First-principles data

Calculations on a Sn substitutional on P (site 1 of 2) in calcium monophosphide (CaP) (P-62m, No. 189) (1 out of 18) with mBEEF (remark: doubtful) yield a net spin moment of the cell of 0.500 μB and a largest spin moment on one atom of 0.123 μB. With r²SCAN+rVV10, we obtain for a Br substitutional on B in tau-boride Co20Al3B6 (1 out of 6) (remark: doubtful) a net spin moment of the cell of 23.89 μB. Calculations on Ti substituting for Cr in CrSbSe3 (Pnma) (1 in 8) with DFT-PBEsol (remark: doubtful: the moment doesn't fit the electron count, so bands are partly filled on this k-mesh) yield a net spin moment of the cell of 21.56 μB and a largest spin moment on one atom of 2.886 μB. Calculations on Sb substituting for Zn (site 4 of 5) in MgHg2Zn5S8 (P3m1) (1 in 15) with TM yield a net spin moment of the cell of 0.980 μB and a largest spin moment on one atom of 0.259 μB. Calculations on a K substitutional on Nb in ferroelectric lithium niobate (R3c, No. 161) (12.5% K substitution) with DFT-PBEsol yield a net spin moment of the cell of 4 μB and a largest spin moment on one atom of 0.631 μB. With hybrid DFT (HSE06), we obtain for a Mn substitutional on Cu in BaMgCu2 (P6_3/mmc, No. 194) (1 out of 16) (remark: doubtful) a net spin moment of the cell of 4.512 μB. Calculations on a Se substitutional on I (3-fold site) in orthorhombic europium(II) iodide (Pbca, No. 61) (1 out of 16) with DFT-PBEsol yield a net spin moment of the cell of 55 μB and a largest spin moment on one atom of 6.878 μB. Calculations on a neutral vacancy on the Co sublattice in MgCoCuO4 (Imma, No. 74) (supercell of 28 atoms) with AM05 (remark: doubtful: the moment doesn't fit the electron count, so bands are partly filled on this k-mesh) yield a net spin moment of the cell of 7.123 μB and a largest spin moment on one atom of 0.831 μB. With DFT (r2SCAN), we obtain for the neutral Na self-interstitial in NaSrVF6 (P312, No. 149) (supercell of 27 atoms) a net spin moment of the cell of 7 μB and a largest spin moment on one atom of 1.905 μB. With vdW-DF-cx, we obtain for V substituting for Hf in HfO2 (P42/nmc) (12.5% V) a net spin moment of the cell of 1 μB and a largest spin moment on one atom of 0.935 μB. With DFT-PBEsol, we obtain for a Si substitutional on S (site 2 of 2) in scandium(III) sulfide (Sc2S3) (Fddd, No. 70) (1 out of 24) a net spin moment of the cell of 2.052 μB and a largest spin moment on one atom of 0.682 μB. Calculations on Sb substituting for S (next to 3 In and 1 Mg) in MgMnIn4S8 (R3m) (1 in 16) with r²SCAN+rVV10 (remark: not the ground state; doubtful: the moment doesn't fit the electron count, so bands are partly filled on this k-mesh) yield a net spin moment of the cell of 9.4 μB and a largest spin moment on one atom of 4.497 μB. With DFT (r2SCAN), we obtain for a neutral O vacancy in CdCoC2O6 (R-3) (40-atom cell) a net spin moment of the cell of 12 μB and a largest spin moment on one atom of 2.664 μB. With vdW-DF-cx, we obtain for a neutral vacancy on the Al sublattice (6-fold site) in MgGaAlO4 (Cm, No. 8) (supercell of 28 atoms) a net spin moment of the cell of 3 μB and a largest spin moment on one atom of 0.639 μB. Calculations on a N substitutional on O (next to 2 Hf and 1 Sn) in HfSnO4 (Pmn2_1, No. 31) (12.5% N substitution) with DFT-PBEsol yield a net spin moment of the cell of 1 μB and a largest spin moment on one atom of 0.542 μB. Calculations on a neutral vacancy on the N sublattice (site 4 of 7) in InGa2Al4N7 (R3m, No. 160) (supercell of 42 atoms) with r²SCAN+D3(BJ)-ATM yield a net spin moment of the cell of 1 μB and a largest spin moment on one atom of 0.071 μB.